Computed values

Compound & Symmetry & Method & Result \\
\hline
Mg3PdAu & Cmcm & r²SCAN & (ρλ)_max (worst transport axis) 16.6 ×10⁻¹⁶ Ω m² \\
Zn$_4$ScGd & P6/mmm, #191 & r²SCAN & (ρλ)_max (worst transport axis) 15.2 ×10⁻¹⁶ Ω m²; spin polarization P of the electric current 12 % \\
Ru$_2$Sr$_2$GeN & Immm, #71 & r²SCAN & (ρλ)_max (worst transport axis) 605 ×10⁻¹⁶ Ω m² \\
HfNiSi2 & Immm & r²SCAN & (ρλ)_max (worst transport axis) 25.4 ×10⁻¹⁶ Ω m² \\
MgAgInSn & Cm & r²SCAN & (ρλ)_max (worst transport axis) 33.6 ×10⁻¹⁶ Ω m² \\
RhNiB & C2/m, #12 & r²SCAN & (ρλ)_max (worst transport axis) 11.6 ×10⁻¹⁶ Ω m² \\
MnFe6Al5 & Cmmm & r²SCAN & (ρλ)_max (worst transport axis) 43.6 ×10⁻¹⁶ Ω m² \\
SnLa$_2$As & Cmcm, #63 & r²SCAN+rVV10 & (ρλ)_max (worst transport axis) 66.9 ×10⁻¹⁶ Ω m² \\
Nb$_2$TaTe$_4$S$_2$ & P3m1, #156 & r²SCAN+rVV10 & (ρλ)_max (worst transport axis) 375 ×10⁻¹⁶ Ω m²; spin polarization P of the electric current 29 % \\
Cu$_2$Co$_3$Y & P6/mmm, #191 & r²SCAN & (ρλ)_max (worst transport axis) 19.6 ×10⁻¹⁶ Ω m² \\
ZnBaGe & P$\bar{6}$m2, #187 & r²SCAN & (ρλ)_max (worst transport axis) 219 ×10⁻¹⁶ Ω m² \\
Ga$_2$Nb$_5$Sb & I4/mcm, #140 & r²SCAN & (ρλ)_max (worst transport axis) 39.8 ×10⁻¹⁶ Ω m² \\
Ga$_4$Sc$_5$ & C2/m, #12 & r²SCAN & (ρλ)_max (worst transport axis) 34.7 ×10⁻¹⁶ Ω m² \\
RhTi$_6$Ge$_2$ & P$\bar{6}$2m, #189 & r²SCAN & (ρλ)_max (worst transport axis) 39.0 ×10⁻¹⁶ Ω m² \\
SnAlPt$_2$Ba & P2$_1$/m, #11 & r²SCAN & (ρλ)_max (worst transport axis) 24.4 ×10⁻¹⁶ Ω m² \\
AgCa & Pnma, #62 & r²SCAN & (ρλ)_max (worst transport axis) 22.6 ×10⁻¹⁶ Ω m² \\
InAgZr$_4$ & Cmmm, #65 & r²SCAN & (ρλ)_max (worst transport axis) 22.7 ×10⁻¹⁶ Ω m² \\
BiIn$_2$Pd$_2$ & P4/mbm, #127 & r²SCAN & (ρλ)_max (worst transport axis) 14.4 ×10⁻¹⁶ Ω m² \\
CaMg3Ge2 & C2/m & r²SCAN & (ρλ)_max (worst transport axis) 66.9 ×10⁻¹⁶ Ω m² \\
Pd$_6$V$_2$Nb & C2/m, #12 & r²SCAN & (ρλ)_max (worst transport axis) 65.6 ×10⁻¹⁶ Ω m² \\
Ba2MgIr4Ge4 & Cmcm & r²SCAN & (ρλ)_max (worst transport axis) 170 ×10⁻¹⁶ Ω m² \\
Sr6AgSi2 & Immm & r²SCAN & (ρλ)_max (worst transport axis) 94.7 ×10⁻¹⁶ Ω m²; spin polarization P of the electric current -3 % \\
NbFeSn2 & I4mm & r²SCAN & (ρλ)_max (worst transport axis) 71.4 ×10⁻¹⁶ Ω m² \\
CrMo$_3$B$_4$ & Imm2, #44 & r²SCAN & (ρλ)_max (worst transport axis) 24.0 ×10⁻¹⁶ Ω m² \\
MgTi4S8 & C2/m & r²SCAN & (ρλ)_max (worst transport axis) 214 ×10⁻¹⁶ Ω m² \\
Ir$_2$LaCa$_3$ & C2/m, #12 & r²SCAN & (ρλ)_max (worst transport axis) 37.4 ×10⁻¹⁶ Ω m² \\
Sr2YRh4Sn3 & P-4m2 & r²SCAN & (ρλ)_max (worst transport axis) 44.4 ×10⁻¹⁶ Ω m² \\
LaPt2Al4Si & P4/nmm & r²SCAN & (ρλ)_max (worst transport axis) 30.6 ×10⁻¹⁶ Ω m² \\
Ag$_2$Yb$_3$ & P4/mbm, #127 & r²SCAN & (ρλ)_max (worst transport axis) 25.2 ×10⁻¹⁶ Ω m² \\
Au$_2$CuMg & P4/mmm, #123 & r²SCAN & (ρλ)_max (worst transport axis) 10.2 ×10⁻¹⁶ Ω m² \\
InCu$_5$Si & P4/mmm, #123 & r²SCAN & (ρλ)_max (worst transport axis) 10.2 ×10⁻¹⁶ Ω m² \\
Pt$_5$CaSi$_2$ & Immm, #71 & r²SCAN & (ρλ)_max (worst transport axis) 31.4 ×10⁻¹⁶ Ω m² \\